r²SCAN predicts that SrZrIr2Al (space group I-4m2) has a Vzz(Sr) of 6.02 ×10²¹ V/m², an electric field gradient asymmetry η at the strontium nucleus of 0.00, an absolute value of eQV_zz/h at the strontium nucleus of 44.4 MHz, a maximum strontium nuclear quadrupole resonance (NQR) frequency of 7.39 MHz, a Vzz(Zr) of 6.89 ×10²¹ V/m² and an electric field gradient asymmetry η at the zirconium nucleus of 0.00.
r2SCAN+rVV10 gives C₁₄H₁₈Cl₄MoN₂ (space group No. 12) a magnetic polarization J of 0.057 T.
r²SCAN gives CuGa₃As₂Se₂ (space group No. 115) (at 300 kelvin) a lattice contribution to the thermal conductivity parallel to a of 12 W/m·K, a lattice thermal conductivity along [010] of 12 W/m·K and a c-axis lattice thermal conductivity of 7.3 W/m·K.
PBEsol+DMFT predicts that IrNiPd₄ (space group No. 38) (ε_biax = -1.5% in the (001) plane) has a long-time d-shell moment in the paramagnet (maximum over sites) of 0.761 Bohr magnetons and a maximum short-time (τ = 0) d-shell moment of 1.033 Bohr magnetons.
r²SCAN gives InGa2Al3P6 (space group P-4m2) (at 0.5 GPa) a cell volume per atom of 21.1 Å^3/atom.
HSE06 gives Mo2Ge (space group P-31m) (remark: doubtful: it relaxed to a cell whose proportions differ from the given one's by over 8%) a lowest zone-center optical phonon frequency (negative if imaginary) of 36.93 cm-1.
r2SCAN+rVV10 with HSE06 band edges predicts that Mg vacancy in MgInAlTe4 (space group I-4) (in the growth that favours it most) (remark: further charges may be stable) has a defect formation enthalpy with the Fermi energy at midgap of 0.94 eV.
r2SCAN+SOC gives AgAsSe₂ (space group No. 156) an Eg (r2SCAN+SOC) of 0.23 eV. Measurements on AgAsSe2 (rocksalt (B1), Fm-3m) find a band gap of 0.9 eV.
r²SCAN predicts that the (0001) surface of Ba3FeIr2O9 (space group P63/mmc) (ending in half a plane of Fe over 3 O) has a sphere-integrated magnetic moment of the topmost iron atoms of 3.26 Bohr magnetons and a sphere-integrated magnetic moment of the topmost iridium atoms of 0.69 Bohr magnetons.
r²SCAN gives Rh5SnB2 (space group Immm) a DOS at the Fermi level of 0.53 per eV per atom.
r²SCAN gives Sc₃AgS (space group No. 62) a mass density of 4.38 g/cm³, a decomposition energy (negative if stable) of 58 meV per atom, an atomization energy per atom of 4.50 eV/atom and a N(EF) of 0.56 per eV per atom.
r2SCAN+rVV10 shifted to the HSE06 gap gives K₂ZnGeS₄ (space group No. 82) a long-wavelength limit of the optical refractive index n∞ of 2.12, an ε∞ of 4.51, a real refractive index (589 nm) of 2.21, an optical anisotropy Δn in the long-wavelength limit of 0.128, a refractive-index anisotropy at 589 nm of 0.137 and an Abbe number of 17.
r2SCAN+U predicts that Cs₂PdPu₃O₁₂ (space group No. 148) has a cell volume per atom of 17.8 Å^3/atom.
r2SCAN+rVV10 with HSE06 band edges gives trigonal BaMg₂Bi₂(101̄1) on orthorhombic RuGa₂(111) a conduction-band offset (BaMg₂Bi₂ minus RuGa₂) of -0.35 eV.
r²SCAN gives Ir2NbGa (space group P4/mmm) a real part of the dielectric constant at a wavelength of 633 nm of 11 and an ε2 at 633 nm of 20.
HSE06 gives Al₃BN₂P₂ (space group No. 115) a calculated band-gap energy of 1.06 eV.